When ScHf₃Ni₁₂ (P4/mmm, no. 123) is calculated with r2SCAN meta-GGA, the λ at the reflectance dip is 460 nm and the reflectance at the dip is 58 %.

When double perovskite LiLa₂TaO₆ is calculated with PBE0, the formation enthalpy is -3.3 eV atom⁻¹.